At the MACE-MPA-0 (machine-learned potential) level, C54 TiSi2 shows a volume of the conventional unit cell (Z = 8) of 335.9 Å³ and a volume per atom of 14.00 Å³.
According to HSE06+D3, monoclinic TlGaSe2 (C2/c, no. 15) (remark: D3 may have made this false; it relaxed far from the starting structure) has a conventional cell volume (64 atoms) of 1798 Å³.
At the B3LYP level, beta-Bi2Mo2O9 shows a volume of the unit cell of 1641 Å³, a number of formula units Z of 8 and a volume per atom of 15.78 Å³.
According to HISS, tetragonal HfNbRuZn (I4/mmm, no. 139) has a unit cell volume of 263.6 Å³, a number of formula units Z of 4 and a volume per atom of 16.48 Å³.
According to rMS-RPBEl, orthorhombic LuNbO4 (Cmc2_1, no. 36) has a volume of the conventional unit cell (24 atoms) of 324.6 Å³.
At the DFT (LDA) level, cubic Ca2AlTaO6 (Fm-3m, no. 225) shows a cell volume of 436.8 Å³ and a number of atoms in the cell of 40.
At the DFT-PBEsol level, SnGe2SiO8 (P2/m) shows a unit cell volume of 116.1 Å³, a number of formula units Z of 1 and a volume per atom of 9.675 Å³.
At the DFT-HSE06 level, orthorhombic Hf2ZrTi3Nb3Pd3 (Cmm2, no. 35) shows a cell volume of 425.6 Å³ and a number of atoms in the cell of 24.